{"formula": "Mg1 Se2 Tl2", "sg": "P-4m2", "xc": "r²SCAN+rVV10", "net moment [μB/formula unit]": 0.00}
{"formula": "Hf1 O6 Pb1 Ti2", "sg": "R32", "xc": "GGA-PBE", "remark": "another spin order may be lower", "magnetic moment [μB per formula unit]": 1.63}
{"formula": "Cu1 Sr1 Te3 Y1", "sg": "Cmcm", "xc": "r²SCAN+rVV10", "net magnetic moment [μB per formula unit]": 0.00}
{"formula": "Cd1 Cu1 O6 Se2", "sg": "P2_1/c", "xc": "PBE+D3", "remark": "in its own antiferromagnetic order", "total spin moment per formula unit [μB]": 0.00}
{"formula": "W2BeB2", "sg": "Immm", "xc": "r²SCAN", "total magnetic moment [μB per formula unit]": 0.00}
{"formula": "Cr1 H6 La2", "sg": "Fm-3m", "xc": "r²SCAN", "magnetic moment [μB per formula unit]": 0.00}
{"formula": "Hf3 Ir2 Y1", "sg": "Fmm2", "xc": "r²SCAN", "total spin moment [μB per formula unit]": 0.00}
{"formula": "Fe2Rh3Pt2", "sg": "C2/m", "xc": "GGA-PBEsol", "remark": "not the ground state", "net moment per formula unit [μB]": 6.86}
{"formula": "Mn2 N3 Ti3", "sg": "I4/mmm", "xc": "r²SCAN", "total magnetic moment [μB per formula unit]": 0.00}
{"formula": "Cu3InO6", "sg": "Cm", "xc": "r²SCAN", "remark": "the magnetic order is undecided", "total spin moment per formula unit [μB]": 1.31}
{"formula": "Ac1 Cr1 La1 S4", "sg": "I4mm", "xc": "r²SCAN+rVV10", "net magnetic moment [μB/formula unit]": 0.00}
{"formula": "Cs2 Pd1 Rb6", "sg": "P-3m1", "xc": "r²SCAN+rVV10", "remark": "the magnetic order is undecided", "magnetic moment per formula unit [μB]": 0.56}
{"formula": "F5 Fe1 Rb2", "sg": "Pnma", "xc": "r²SCAN+U", "total spin moment [μB per formula unit]": 0.00}
{"formula": "emplectite BiCuS2", "xc": "r²SCAN+D4", "total magnetic moment [μB per formula unit]": 0.00}
{"formula": "Nb9Mn2Ni2Ge", "sg": "I4/mcm", "xc": "GGA-PBE", "remark": "another spin order may be lower", "net moment per formula unit [μB]": 3.86}
{"formula": "PuCl3 (plutonium(III) chloride)", "sg": "P6_3/m", "xc": "PBEsol+SOC", "net magnetic moment [μB per formula unit]": 4.67}
{"formula": "RbKPtTe2", "sg": "Imm2", "xc": "r²SCAN+rVV10", "total magnetic moment [μB/formula unit]": 0.00}
{"formula": "Ba1 Ga4 O7", "sg": "Pm", "xc": "r²SCAN", "total spin moment [μB/formula unit]": 0.00}
{"formula": "Cl3 H1 S1 Tl4", "sg": "R3m", "xc": "r²SCAN+rVV10", "net moment per formula unit [μB]": 0.00}
{"formula": "KNb3O8", "sg": "Cmcm", "xc": "r²SCAN+rVV10", "magnetic moment [μB per formula unit]": 0.00}
{"formula": "Cs1 N36 Si18 Ta3 W6", "sg": "P-6m2", "xc": "r²SCAN", "magnetic moment [μB/formula unit]": 0.00}
{"formula": "In2 O7 Rb2 Sc2", "sg": "P-31m", "xc": "r²SCAN", "magnetic moment [μB/formula unit]": 0.00}
{"formula": "Cu4ZnO3", "sg": "R-3m", "xc": "r²SCAN", "net magnetic moment [μB per formula unit]": 0.00}
{"formula": "Ag1 K2 S4 Ta1", "sg": "Fddd", "xc": "GGA-PBE", "total spin moment [μB/formula unit]": 0.00}